Computed values

a-Sn20.5In15.4O64.1 by r2SCAN+rVV10 (remark: a learned potential made the glass) → Cahill–Pohl κ_min at room temperature 0.92 W/(m·K), Cahill-Pohl minimum thermal conductivity at high temperature 1.0 W/(m·K), longitudinal sound velocity 5.09 km s⁻¹, transverse sound velocity vt 2.61 km s⁻¹